Sc2Fe5CoB2 in P4/mbm by r2SCAN -> intraband plasma frequency 3.13 eV, vF,rms 2.40 ×10⁵ m/s, ρλ 15.4 ×10⁻¹⁶ Ω m², plasma frequency along the direction where it is lowest 2.85 eV, largest principal plasma frequency 3.61 eV, ρλ product along the best axis 12.8 ×10⁻¹⁶ Ω m²
AuIrTi₂ in P4/mmm, no. 123 by r2SCAN -> average Bader volume of Ti 10.0 Å³, average Bader volume of Ir 21.3 Å³, average Bader volume of Au 22.3 Å³
AsBa₃P in P2₁/c, no. 14 by HSE06 -> calculated lowest direct bandgap 1.01 eV, calculated Eg^SOC 0.98 eV
Al₂O₃ covered by Hf by r2SCAN (remark: a learned potential made the glass) -> metal work function after separation from the dielectric 3.461 eV, unrelaxed work of separation 3.573 J/m2